Calculated properties

rocksalt yttrium arsenide in Fm-3m, #225 was studied in r²SCAN, where its unit cell volume (8 atoms) equals 197.5 Å³ and its volume per atom equals 24.68 Å³. Within r²SCAN, LiMg3Hf4Co6 in Pm, #6 is found to have a unit cell volume of 218.3 Å³ and a number of formula units Z of 1. Within r²SCAN, Sc(HPO4)(H2PO4)·H2O in P21/c, #14 is found to have a unit cell volume of 705.2 Å³ and a number of atoms in the cell of 68. YbBeSi in P4/nmm, #129 was studied in BEEF-vdW, where its unit cell volume equals 103.5 Å³ and its number of atoms in the cell equals 6.